Simulation summary

With DFT (r2SCAN), we obtain for Tl2TiGe3O9 [P6_3/m, No. 176] an energy above the hull (EAH) of 2 meV atom⁻¹, an E_coh per atom of 5.00 eV/atom, a density ρ of 6.20 g/cc and a ΔHf (incl. SOC) of -1.907 eV/atom.

Calculations on Ba2BiFeO5 [Cmc21] with r2SCAN+U yield a volume per atom of 17 Å³/atom.

With r2SCAN+U+rVV10, we obtain for MgFe2Cl8 [C2/m, No. 12] a formation energy per atom of -1.3 eV/atom.

Calculations on AgCd2AlTe4 [I-42m] with DFT (r2SCAN) yield a density ρ of 5.48 g/cc, an energy above the convex hull of competing phases of 1 meV atom⁻¹ and an E_coh per atom of 2.71 eV/atom.